## CdCu<sub>2</sub>O<sub>4</sub>Si in Ama2, no. 40
DFT-PBEsol results
conventional cell volume: 379.8 Å³
number of atoms in the cell: 32

## FrH<sub>3</sub>K<sub>2</sub> in P-3m1, no. 164
DFT-HSE06 results
conventional cell volume: 159.1 Å³
number of formula units Z: 1

## Ge<sub>6</sub>SSe<sub>2</sub>Te<sub>3</sub> in C2, no. 5
DFT-r2SCAN results
conventional cell volume: 612.0 Å³
number of formula units Z: 2
volume per atom: 25.50 Å³

## Cs<sub>2</sub>LiMn<sub>2</sub>NaTe<sub>4</sub> in C222, no. 21
DFT-r2SCAN results
remark: not the ground state
conventional cell volume: 689.9 Å³
number of formula units Z: 2

## rutile tungsten dioxide
DFT-HSE06 results
conventional cell volume (6 atoms): 65.20 Å³

## AsCdGeP in I2<sub>1</sub>2<sub>1</sub>2<sub>1</sub>, no. 24
SCAN results
conventional cell volume (Z = 4): 380.4 Å³

## AlGaNP in R3m, no. 160
PET-MAD-S 1.6 (machine-learned potential) results
conventional cell volume (hexagonal axes): 185.6 Å³
number of formula units Z: 3
volume per atom: 15.46 Å³

## face-centered cubic lead
DFT-HSE06 results
conventional cell volume (4 atoms): 123.4 Å³

## W2SSe3 in P3m1
PBE+D3(BJ) results
conventional cell volume: 115.1 Å³
number of formula units Z: 1

## LaAgF4 in P4/mmm
DFT-r2SCAN results
conventional cell volume: 95.58 Å³
number of atoms in the cell: 6

## CaCuIrLa in P3m1, no. 156
r2SCAN+SOC results
conventional cell volume (4 atoms): 97.65 Å³
volume per atom: 24.41 Å³

## fluorite cadmium fluoride
WC results
conventional cell volume: 157.1 Å³
number of atoms in the cell: 12
volume per atom: 13.09 Å³

## Zr3Mo in Cmmm
DFT-r2SCAN results
conventional cell volume (16 atoms): 331.3 Å³

## As<sub>2</sub>MgSn in P-4m2, no. 115
r2SCAN+rVV10 results
conventional cell volume: 108.9 Å³
number of formula units Z: 1

## Al<sub>4</sub>CoNi<sub>2</sub>Pt in P4/mmm, no. 123
MACE-MPA-0 (machine-learned potential) results
conventional cell volume (8 atoms): 100.4 Å³
volume per atom: 12.55 Å³

## Cd<sub>2</sub>Hg<sub>2</sub>MgO<sub>6</sub>Zn in Cm, no. 8
SevenNet-l3i5 (machine-learned potential) results
conventional cell volume: 380.7 Å³
number of formula units Z: 2